Calculated properties

With r2SCAN+D3(BJ), we obtain for triclinic C7H6N4Te [#2] a mean electron mass of 3.07 electron masses.
Calculations on orthorhombic AgIn2SbTe2 [#36] with r2SCAN (remark: doubtful: the gap is so narrow that the bands may be inverted) yield a mean electron mass of 0.08 electron masses.
Calculations on tetragonal Sr2CuNSe [#123] with r2SCAN yield a mean electron mass of 0.38 electron masses.
With HSE06, we obtain for tetragonal Sr2OTe [#129] a mean electron mass of 0.35 electron masses.
Calculations on cubic EuRhF6 [#225] with r2SCAN yield a mean electron mass of 28.00 electron masses.
Calculations on orthorhombic ordered Ga0.25Sc0.75N [#44] with LDA yield a mean electron mass of 0.51 electron masses.
With r2SCAN+rVV10, we obtain for rhombohedral Pb4SnS2Se3 [#166] (remark: doubtful) a mean electron mass of 0.13 electron masses.
With LDA, we obtain for tetragonal In2CdF4 [#139] a mean electron mass of 0.26 electron masses.
Calculations on trigonal La3ScAl2O9 [#164] with r2SCAN yield a mean electron mass of 0.65 electron masses.
Calculations on cubic TcC3O3Cl [#217] with r2SCAN+rVV10 yield a mean electron mass of 3.20 electron masses.
With HSE12s+SOC, we obtain for Cs2RbPF6 [Fm-3m] a mean electron mass of 1.09 electron masses.
Calculations on orthorhombic Fr4CuBr3 [#65] with PBEsol yield a mean electron mass of 0.52 electron masses.